h-BN (space group P63/mmc, #194), carbon-aluminum pair (C_B–Al_B) / HSE06 / net spin moment at charge +1: 0 μ_B / net spin moment at charge 0: 1 μ_B / net spin moment at charge -1: 0 μ_B